Simulation summary

r²SCAN gives BaO3Po (Imma) a formation energy of -2.0 eV atom⁻¹.